DFT results

Crystal, Space group, Method, Result, measured
MnCu₅Zn₆, "Immm, no. 71", r²SCAN+SOC, upper bound on (BH)_max 17 kJ/m³; spin part of the magnetisation 0.29 T, -
CsCuPTe₂Se, "P2₁/c, no. 14", r2SCAN meta-GGA, ρ 4.78 g/cm3; energy above the convex hull of competing phases 16 meV atom⁻¹; energy of cohesion 3.01 eV per atom, -
cadmium metagermanate ilmenite, "R3̄, no. 148", r2SCAN meta-GGA, effective mass of holes in the a–b plane 3.6 mₑ; hole effective mass along [001] 2.3 mₑ, -
Ta₃Nb₃W₂, "Pmmm, no. 47", r2SCAN meta-GGA, bulk elastic modulus 217 GPa, -
fluorite-type strontium chloride, "Fm3̄m, no. 225", revPBE+D3, elastic stiffness c33 68.6 GPa; elastic stiffness c44 8.8 GPa; elastic stiffness c66 8.8 GPa, C44 9.72 GPa
K2Co(OH)6, R-3, r²SCAN+U shifted to the HSE06 gap, static index of refraction (electronic only) 1.81; ε∞ 3.29; 589 nm refractive index 1.88; long-wavelength birefringence 0.035; Δn at 589 nm 0.045; Abbe's number 16, -
Cs4GeBr6, R-3c, r²SCAN+rVV10, computed direct band gap 3.74 eV, -
Rb₃OsS₄, "I4/mmm, no. 139", SCAN+rVV10, D(E) averaged from about 0.2 eV below to about 0.2 eV above EF 0.459 states/eV per atom; spin polarization near EF 59.53 %; largest atomic spin magnetic moment 0.790 Bohr magnetons, -
Cs₂NiAuBr₆, "I4/mmm, no. 139", HSE06 hybrid DFT, max abs(m) in Ni atomic spheres 1.55 Bohr magnetons; max abs(m) in Au atomic spheres 0.30 Bohr magnetons, -
PtAsS, P213, r2SCAN meta-GGA, S 3p electron count per atom (filled states) 4.4; DOS-weighted average of E − EF over occupied S 3p states -5.11 eV, -
CaAg₄Ge₂, "Cmmm, no. 65", r2SCAN meta-GGA, 400–700 nm absorption cross section per volume of a sphere in water in the small-particle limit 22 μm²/μm³; 700–1350 nm absorption cross section per volume of a sphere in water in the small-particle limit 7.3 μm²/μm³, -
Cd(VO)₂(PO₄)₂, "Fdd2, no. 43", r²SCAN+U, zz component of the P electric-field-gradient tensor in its principal axis system 1.26 ×10²¹ V/m²; quadrupole asymmetry parameter for phosphorus 0.60, -